Computed values

r2SCAN shifted to the HSE06 gap gives BaFe2S3 [Pm] a computed absorption threshold measured from the band-gap energy of 0.04 eV, a direct absorption onset at α = 10 μm⁻¹ of 2.19 eV, an optical absorption coefficient for vertical transitions at a wavelength of 589 nm of 0.00 per μm and a photovoltaic efficiency limit of a 0.5 μm film from direct optical transitions of 19.2 %.
DFT-r2SCAN gives YBC [C2/m] a hyperbolic bandwidth of 0.00 eV and a mean interband ε″ (800–2500 nm) of 12.
r2SCAN+U predicts that SrNi<sub>2</sub>V<sub>2</sub>O<sub>8</sub> [R-3, No. 148] has a 298 K rms displacement ⟨u_c²⟩^(1/2) of strontium atoms of 0.115 Å, a r.m.s. amplitude of thermal vibration of Sr transverse to the c-axis at T = 298 K of 0.138 Å, a 298 K rms displacement ⟨u_c²⟩^(1/2) of nickel atoms of 0.085 Å, a r.m.s. amplitude of thermal vibration of Ni transverse to the c-axis at T = 298 K of 0.069 Å, a 298 K rms displacement ⟨u_c²⟩^(1/2) of vanadium atoms of 0.073 Å and a r.m.s. amplitude of thermal vibration of V transverse to the c-axis at T = 298 K of 0.069 Å.
r2SCAN+rVV10 predicts that C<sub>20</sub>H<sub>20</sub>N<sub>6</sub>NiO<sub>10</sub> [P-1, No. 2] has an electron effective mass for density of states calculations of 8.8 mₑ, a N<sub>c</sub> at 300 K of 6.5e+20 per cm³, a gap to the next-higher conduction band in the same spin channel of 0.03 eV, a spin splitting between the conduction band edges of 0.00 eV, a hole DOS mass m<sub>dh</sub> of 9.2 mₑ and an effective density of states in the valence band at 300 K of 7e+20 per cm³.